First-principles data

## ZrIrBi (F-43m)
the relaxation of a second structure type (r2SCAN) results
computed change of the functional's gap to the ZrBeSi-type form: -0.55 eV
change of volume to the ZrBeSi-type form: -10.8 %